DFT results

Q: What does derived from HSE06, and from the study of self-trapping (r²SCAN, with the carrier's self-interaction removed), with any spin-orbit correction give for rhombohedral LiSr3TaO6 [R-3c]?
A: The calculated bandgap with any SOC correction, minus the depth of the electron polaron level is 4.20 eV.